Task: estimate the r2SCAN+rVV10 shifted to the HSE06 gap result for Na₂GeBr₄ (Pbam).
Answer: static index of refraction (electronic only) 2.04, high-frequency dielectric constant 4.18, real part of the complex refractive index at 589 nm 2.14, double refraction at long wavelengths 0.023, Δn(589 nm) 0.030 and Abbe coefficient 15

Q: What does r²SCAN give for a (100) slab of Al₂InP₃ (Cmc2₁)?
A: The γ_surf is 0.82 J/m^2.